r2SCAN+rVV10 predicts that CsCuZrBr6 [C2] has an electron band mass of 3.90 m_0. r2SCAN meta-GGA predicts that MgInCrS4 [Imma] has an electron band mass of 0.90 m_0.